DFT results

Q: What does r²SCAN give for alpha-AgSbS₂ (C2/c, No. 15)?
A: The field gradient Vzz (Sb) is -23.8 ×10²¹ V/m², the field gradient's asymmetry (Sb) is 0.30, the quadrupole coupling size (Sb) is 313 MHz and the highest NQR line (Sb) is 92.1 MHz.

Q: What does r²SCAN give for Bi₅O₂S₅ (C2/m, No. 12)?
A: The field gradient Vzz (O) is 5.03 ×10²¹ V/m², the field gradient's asymmetry (O) is 0.44, the quadrupole coupling size (O) is 3.11 MHz and the highest NQR line (O) is 0.902 MHz.

Q: What does r²SCAN give for MnCsIO₆ (P312, No. 149)?
A: The field gradient Vzz (Cs) is -17.1 ×10²¹ V/m², the field gradient's asymmetry (Cs) is 0.00, the quadrupole coupling size (Cs) is 1.42 MHz, the highest NQR line (Cs) is 0.305 MHz, the field gradient Vzz (Mn) is 1.40 ×10²¹ V/m² and the field gradient's asymmetry (Mn) is 0.00.

Q: What does r²SCAN+rVV10 give for SnS₂O₈ (C2/m, No. 12)?
A: The field gradient Vzz (Sn) is -11.2 ×10²¹ V/m², the field gradient's asymmetry (Sn) is 0.86, the field gradient Vzz (S) is -5.32 ×10²¹ V/m², the field gradient's asymmetry (S) is 0.04, the quadrupole coupling size (S) is 8.92 MHz and the highest NQR line (S) is 4.46 MHz.